DFT results

Compound & Symmetry & Functional & Remark & Result \\
\hline
MgIrSn & P4/nmm & r²SCAN & - & conventional cell volume (6 atoms) 117.1 Å³ \\
CaWO₃ & #221 & PET-OMAD-S (machine-learned potential) & - & cell volume 60.97 Å³; number of atoms in the cell 5 \\
Ba₄Co₂AuZn & #187 & GGA-PBEsol & - & volume of the conventional unit cell (Z = 1) 272.2 Å³; volume per atom 34.02 Å³ \\
CrB & #141 & r²SCAN & - & volume of the conventional unit cell (Z = 8) 163.2 Å³ \\
Rb₂HgSnTe₄ & #121 & HSEsol & - & unit cell volume 568.0 Å³; number of atoms in the cell 16 \\
Sr3Pt2Bi2I & P63/mmc & r2SCAN+rVV10 & - & unit cell volume 498.7 Å³; number of formula units Z 2 \\
Y₃Fe₂Si₃ & #63 & r²SCAN & - & volume of the unit cell (Z = 4) 603.8 Å³ \\
YAgCd & #12 & r²SCAN & doubtful: it relaxed to a cell whose proportions differ from the given one's by over 8% & cell volume V 276.5 Å³; number of formula units Z 4 \\